Computed values

Crystal & Space group & Theory & Result \\
\hline
Mg9 Pt2 Sr1 & #141 & r²SCAN & Sr 4d contribution to N(E$_F$) in states per eV per Sr atom 1.22; Pt 5d contribution to N(E$_F$) in states per eV per Pt atom 0.24 \\
Ga4 Mg7 Sr3 & #12 & r²SCAN & Sr 4d contribution to N(E$_F$) in states per eV per Sr atom 0.63; Ga 4s contribution to N(E$_F$) in states per eV per Ga atom 0.023; Ga 4p contribution to N(E$_F$) in states per eV per Ga atom 0.74 \\
MgCu8Zn2 & Immm & r²SCAN & Cu 3d contribution to N(E$_F$) in states per eV per Cu atom 0.082; Zn 3d contribution to N(E$_F$) in states per eV per Zn atom 0.007 \\
Cd2 Gd1 & #191 & r²SCAN & Gd 5d contribution to N(E$_F$) in states per eV per Gd atom 1.16; Gd 4f contribution to N(E$_F$) in states per eV per Gd atom 0.042; Cd 4d contribution to N(E$_F$) in states per eV per Cd atom 0.011 \\
B2 Fe1 W1 & #38 & r²SCAN & W 5d contribution to N(E$_F$) in states per eV per W atom 0.61; Fe 3d contribution to N(E$_F$) in states per eV per Fe atom 0.80; B 2p contribution to N(E$_F$) in states per eV per B atom 0.089 \\
Au6 Ba1 Ge4 & #1 & r²SCAN & Ba 5d contribution to N(E$_F$) in states per eV per Ba atom 0.25; Au 5d contribution to N(E$_F$) in states per eV per Au atom 0.079; Ge 4s contribution to N(E$_F$) in states per eV per Ge atom 0.058; Ge 4p contribution to N(E$_F$) in states per eV per Ge atom 0.42 \\
Si3 Yb1 & #139 & r²SCAN & Yb 5d contribution to N(E$_F$) in states per eV per Yb atom 0.33; Yb 4f contribution to N(E$_F$) in states per eV per Yb atom 0.71; Si 3p contribution to N(E$_F$) in states per eV per Si atom 0.30 \\
Au1 Mg3 Pd1 & #63 & r²SCAN & Pd 4d contribution to N(E$_F$) in states per eV per Pd atom 0.14; Au 5d contribution to N(E$_F$) in states per eV per Au atom 0.045 \\
Co1 Cr1 Pt2 & #139 & r²SCAN & Cr 3d contribution to N(E$_F$) in states per eV per Cr atom 1.23; Co 3d contribution to N(E$_F$) in states per eV per Co atom 1.07; Pt 5d contribution to N(E$_F$) in states per eV per Pt atom 0.42 \\
Ba4 Ga3 In1 & #25 & r²SCAN & Ba 5d contribution to N(E$_F$) in states per eV per Ba atom 0.71; In 5s contribution to N(E$_F$) in states per eV per In atom 0.028; In 5p contribution to N(E$_F$) in states per eV per In atom 0.77; Ga 4s contribution to N(E$_F$) in states per eV per Ga atom 0.025; Ga 4p contribution to N(E$_F$) in states per eV per Ga atom 0.78 \\
Eu1 Pd1 Sn1 & #62 & r²SCAN & Eu 5d contribution to N(E$_F$) in states per eV per Eu atom 0.40; Eu 4f contribution to N(E$_F$) in states per eV per Eu atom 0.66; Pd 4d contribution to N(E$_F$) in states per eV per Pd atom 0.18; Sn 5s contribution to N(E$_F$) in states per eV per Sn atom 0.033; Sn 5p contribution to N(E$_F$) in states per eV per Sn atom 0.58 \\
Sr2Ga3Al5 & Ibam & r²SCAN & Sr 4d contribution to N(E$_F$) in states per eV per Sr atom 0.17; Ga 4s contribution to N(E$_F$) in states per eV per Ga atom 0.042; Ga 4p contribution to N(E$_F$) in states per eV per Ga atom 0.16; Al 3p contribution to N(E$_F$) in states per eV per Al atom 0.15 \\
Ba1 In1 Rh1 & #62 & r²SCAN & Ba 5d contribution to N(E$_F$) in states per eV per Ba atom 0.40; Rh 4d contribution to N(E$_F$) in states per eV per Rh atom 0.45; In 5s contribution to N(E$_F$) in states per eV per In atom 0.054; In 5p contribution to N(E$_F$) in states per eV per In atom 0.46 \\
Ir1 Si2 Zr1 & #63 & r²SCAN & Zr 4d contribution to N(E$_F$) in states per eV per Zr atom 1.03; Ir 5d contribution to N(E$_F$) in states per eV per Ir atom 0.45; Si 3p contribution to N(E$_F$) in states per eV per Si atom 0.23 \\
Ge4 Ni1 Sr2 Zn3 & #115 & r²SCAN & Sr 4d contribution to N(E$_F$) in states per eV per Sr atom 0.33; Ni 3d contribution to N(E$_F$) in states per eV per Ni atom 0.89; Zn 3d contribution to N(E$_F$) in states per eV per Zn atom 0.017; Ge 4s contribution to N(E$_F$) in states per eV per Ge atom 0.053; Ge 4p contribution to N(E$_F$) in states per eV per Ge atom 0.45 \\
Au3 Ge2 Sb2 & #12 & r²SCAN & Au 5d contribution to N(E$_F$) in states per eV per Au atom 0.083; Ge 4s contribution to N(E$_F$) in states per eV per Ge atom 0.048; Ge 4p contribution to N(E$_F$) in states per eV per Ge atom 0.35; Sb 5s contribution to N(E$_F$) in states per eV per Sb atom 0.033; Sb 5p contribution to N(E$_F$) in states per eV per Sb atom 0.49 \\
Ge7 Ni12 Sr2 & #174 & r²SCAN & Sr 4d contribution to N(E$_F$) in states per eV per Sr atom 0.52; Ni 3d contribution to N(E$_F$) in states per eV per Ni atom 0.66; Ge 4s contribution to N(E$_F$) in states per eV per Ge atom 0.062; Ge 4p contribution to N(E$_F$) in states per eV per Ge atom 0.41 \\
Cu4 Ir1 Zr5 & #123 & r²SCAN & Zr 4d contribution to N(E$_F$) in states per eV per Zr atom 0.80; Ir 5d contribution to N(E$_F$) in states per eV per Ir atom 0.54; Cu 3d contribution to N(E$_F$) in states per eV per Cu atom 0.13 \\
Mg6 Sr1 Y5 & #71 & r²SCAN & Sr 4d contribution to N(E$_F$) in states per eV per Sr atom 0.80; Y 4d contribution to N(E$_F$) in states per eV per Y atom 1.28 \\
Ag4 Ga3 Ge1 Sr2 & #115 & r²SCAN & Sr 4d contribution to N(E$_F$) in states per eV per Sr atom 0.45; Ag 4d contribution to N(E$_F$) in states per eV per Ag atom 0.072; Ga 4s contribution to N(E$_F$) in states per eV per Ga atom 0.062; Ga 4p contribution to N(E$_F$) in states per eV per Ga atom 0.63; Ge 4s contribution to N(E$_F$) in states per eV per Ge atom 0.053; Ge 4p contribution to N(E$_F$) in states per eV per Ge atom 0.42 \\
La2PtIn & Cmcm & r²SCAN & La 5d contribution to N(E$_F$) in states per eV per La atom 0.93; La 4f contribution to N(E$_F$) in states per eV per La atom 0.092; Pt 5d contribution to N(E$_F$) in states per eV per Pt atom 0.099; In 5s contribution to N(E$_F$) in states per eV per In atom 0.039; In 5p contribution to N(E$_F$) in states per eV per In atom 0.57 \\
Ga2 Pd8 Te1 & #12 & r²SCAN & Pd 4d contribution to N(E$_F$) in states per eV per Pd atom 0.33; Ga 4s contribution to N(E$_F$) in states per eV per Ga atom 0.071; Ga 4p contribution to N(E$_F$) in states per eV per Ga atom 0.38; Te 5s contribution to N(E$_F$) in states per eV per Te atom 0.092; Te 5p contribution to N(E$_F$) in states per eV per Te atom 0.54 \\
Ir2 Sc1 Si1 & #63 & r²SCAN & Sc 3d contribution to N(E$_F$) in states per eV per Sc atom 0.55; Ir 5d contribution to N(E$_F$) in states per eV per Ir atom 0.75; Si 3p contribution to N(E$_F$) in states per eV per Si atom 0.22 \\
Sr2Rh4InSb3 & P-4m2 & r²SCAN & Sr 4d contribution to N(E$_F$) in states per eV per Sr atom 0.47; Rh 4d contribution to N(E$_F$) in states per eV per Rh atom 0.67; In 5s contribution to N(E$_F$) in states per eV per In atom 0.054; In 5p contribution to N(E$_F$) in states per eV per In atom 0.48; Sb 5s contribution to N(E$_F$) in states per eV per Sb atom 0.042; Sb 5p contribution to N(E$_F$) in states per eV per Sb atom 0.45 \\
Ti5TaRh4 & P4/mmm & r²SCAN & Ti 3d contribution to N(E$_F$) in states per eV per Ti atom 1.01; Ta 5d contribution to N(E$_F$) in states per eV per Ta atom 0.84; Rh 4d contribution to N(E$_F$) in states per eV per Rh atom 0.57 \\
Cd1 Lu3 N1 & #221 & r²SCAN & Lu 5d contribution to N(E$_F$) in states per eV per Lu atom 0.22; Lu 4f contribution to N(E$_F$) in states per eV per Lu atom 0.00; Cd 4d contribution to N(E$_F$) in states per eV per Cd atom 0.011; N 2p contribution to N(E$_F$) in states per eV per N atom 0.005 \\
Ir1 Mo1 Nb1 Rh1 & #47 & r²SCAN & Nb 4d contribution to N(E$_F$) in states per eV per Nb atom 0.67; Mo 4d contribution to N(E$_F$) in states per eV per Mo atom 1.07; Rh 4d contribution to N(E$_F$) in states per eV per Rh atom 0.42; Ir 5d contribution to N(E$_F$) in states per eV per Ir atom 0.44 \\
Ag5 Al1 & #189 & r²SCAN & Ag 4d contribution to N(E$_F$) in states per eV per Ag atom 0.039; Al 3p contribution to N(E$_F$) in states per eV per Al atom 0.46 \\
La2RuIr3As4 & P-4m2 & r²SCAN & La 5d contribution to N(E$_F$) in states per eV per La atom 0.50; La 4f contribution to N(E$_F$) in states per eV per La atom 0.087; Ru 4d contribution to N(E$_F$) in states per eV per Ru atom 0.60; Ir 5d contribution to N(E$_F$) in states per eV per Ir atom 0.31; As 4s contribution to N(E$_F$) in states per eV per As atom 0.032; As 4p contribution to N(E$_F$) in states per eV per As atom 0.21 \\
Hf2 Ir9 Sc1 & #123 & r²SCAN & Sc 3d contribution to N(E$_F$) in states per eV per Sc atom 0.54; Hf 5d contribution to N(E$_F$) in states per eV per Hf atom 0.48; Ir 5d contribution to N(E$_F$) in states per eV per Ir atom 0.84 \\
Ge2 La6 Ru1 & #189 & r²SCAN & La 5d contribution to N(E$_F$) in states per eV per La atom 0.78; La 4f contribution to N(E$_F$) in states per eV per La atom 0.10; Ru 4d contribution to N(E$_F$) in states per eV per Ru atom 0.50; Ge 4s contribution to N(E$_F$) in states per eV per Ge atom 0.019; Ge 4p contribution to N(E$_F$) in states per eV per Ge atom 0.16 \\
Eu1 P2 Zn2 & #164 & r²SCAN & Eu 5d contribution to N(E$_F$) in states per eV per Eu atom 0.14; Eu 4f contribution to N(E$_F$) in states per eV per Eu atom 0.37; Zn 3d contribution to N(E$_F$) in states per eV per Zn atom 0.003; P 3p contribution to N(E$_F$) in states per eV per P atom 0.046 \\